{"formula": "intermetallic Ti₃Au₄Al", "sg": "I4/mmm, #139", "xc": "r²SCAN", "calculated band gap with spin-orbit coupling [eV]": 0.00}
{"formula": "intermetallic La₂YScBi₄", "sg": "P2/m, #10", "xc": "r2SCAN+rVV10", "states at the Fermi level [per eV per atom]": 0.12}